| formula | space group | system | theory | remark | result |
|---|---|---|---|---|---|
| BaSr2CoO5 | I4/mcm, tetragonal | - | r²SCAN+U | - | elastic constant C11 145 GPa; elastic constant C12 44.5 GPa; elastic constant C13 62.3 GPa; elastic constant C33 159 GPa; elastic constant C44 59.3 GPa; elastic constant C66 45.6 GPa |
| CaMg14VO16 | Pmmm | - | r²SCAN | - | mean local plus induced spin moment per V atom 2.96 μ_B |
| UCo2Zn20 | Fd-3m, cubic | - | r²SCAN | - | Bader partial charge averaged over U sites 1.21 e; Bader partial charge averaged over Co sites -0.43 e; Bader partial charge averaged over Zn sites -0.02 e |
| LiCoO2(0001) (R-3m)/CaO(100) (Fm-3m) heterojunction | - | - | r²SCAN+rVV10 with HSE06 band edges | - | valence band offset Ev(LiCoO2) − Ev(CaO) -0.0290 eV; conduction band offset Ec(LiCoO2) − Ec(CaO) -1.09 eV |
| Pd14ZnBi | P4/mmm | - | r²SCAN | - | interband contribution to ε2 at 0.5 eV 117; interband contribution to ε2 at 0.75 eV 73; interband contribution to ε2 at 1 eV 52; interband contribution to ε2 at 1.25 eV 37; interband contribution to ε2 at 1.5 eV 29; interband contribution to ε2 at 2 eV 18 |
| V3OI7 | P3m1, trigonal | - | r²SCAN+U+rVV10 | - | in-plane (ab) electron effective mass 3.0 mₑ |
| CuTiPSe5 | P-1, triclinic | point defect As_Se, 2i site at (0.09, 0.08, 0.29), under the growth conditions most favorable for the defect | r²SCAN+rVV10 with HSE06 band edges | further charges may be stable | formation energy at the VBM for charge state +1 0.20 eV; formation energy at the VBM for charge state 0 0.93 eV |
| ordered Zr0.5Ti0.5S2 | C2/m, monoclinic | - | rev-vdW-DF2 | - | B0 40 GPa |
| (103) MnFeCo2Al4 surface | Imm2, orthorhombic | - | r²SCAN | - | surface energy 2.10 J/m² |
| amorphous Si39B28Al20Zr13 oxide | - | - | r²SCAN with HSE06's shift | a learned potential made the glass | calculated Tauc band gap 5.814 eV; n at 633 nm 1.587 |
| double perovskite Sr2NdTaO6 | - | point defect N_O, site multiplicity 4, Wyckoff letter e, coordinates 0.37 0.27 0.56 | r²SCAN with HSE06 band edges | - | unpaired electron number in the q = +2 state 1; unpaired electron number in the q = +1 state 0.00; unpaired electron number in the q = 0 state 1; unpaired electron number in the q = -1 state 0.00 |
| Ca3RhAl3Si2 | P-62m, hexagonal | - | r²SCAN | - | B0 76 GPa |
| Ca2RhPt3As4 | P-4m2 | - | r²SCAN | - | width of the photon-energy range with hyperbolic dispersion 0.00 eV; mean interband ε″ (800–2500 nm) 32 |
| BaSn2S3 | P21/m, monoclinic | mobile holes (h⁺) | r²SCAN with spin–orbit coupling | - | Seebeck coefficient at 300 K and a carrier concentration of 1e+18 cm⁻³ 473 μV/K; Seebeck coefficient at 300 K and a carrier concentration of 1e+19 cm⁻³ 279 μV/K; Seebeck coefficient at 300 K and a carrier concentration of 1e+20 cm⁻³ 109 μV/K |
| Mn2GeSe4 olivine | - | - | r²SCAN and PBEsol+U | - | optical permittivity ε_opt 8.75; ionic dielectric constant ε_ion 6.23; optical index n 2.96; birefringence δ 0.269; below-gap reflectance 0.245; electronic polarizability αe 28.3 Å³ per formula unit |
| KCu2VSe4 | Ama2, orthorhombic | - | HSE06 | - | optical permittivity ε_opt 5.76; optical index n 2.40; birefringence δ 0.221; below-gap reflectance 0.169; electronic polarizability αe 29.1 Å³ per formula unit |